Calculated properties

MACE-MPA-0 (machine-learned potential) run on ScSbSe (P4/nmm) finished: formation energy per atom = -1.12 eV atom⁻¹
r2SCAN meta-GGA run on ZrMnNi (Amm2) finished: G = 75 GPa, Young's modulus of elasticity = 188 GPa
r2SCAN with HSE06 band edges run on hexagonal YInO3 (P6_3cm), Mg_In finished: zero-phonon energy for electron capture at a centre of charge 0 = 2.45 eV, Franck-Condon shift dFC for capture of an electron by a center of charge 0 = 1.09 eV, average phonon energy for electron capture in charge state 0 = 47 meV, lower-bound estimate of the Huang–Rhys parameter S for electron trapping in charge state 0 = 23.2, classical barrier for electron capture by multiphonon emission at a center of charge 0 = 0.43 eV, free-to-bound emission peak (radiative electron capture, initial q = 0) = 1.37 eV
r2SCAN+rVV10 run on YRhGaSb3 (P4mm) finished: magnetic moment = 0.00 Bohr magnetons per atom
DFT (PBEsol) run on Cd2HgZnS4 (R3m), +3% uniaxial strain along [1-100] finished: lowest zone-center optical phonon frequency (negative if imaginary) = 25.85 1/cm
r2SCAN + SOC run on BaGe6N8 (Imm2), valence-band holes finished: maximum S²σ/τ at room temperature = 21 ×10¹⁰ W/(m K² s), maximum S²σ/τ at 600 K = 29 ×10¹⁰ W/(m K² s), maximum S²σ/τ at 900 K = 31 ×10¹⁰ W/(m K² s)
WC run on KBaBi (F-43m) finished: CBM effective mass = 0.18 mₑ
DD-r2SCANH with spin-orbit coupling run on Cd7ZnTe8 (F-43m) finished: calculated band gap = 1.61 eV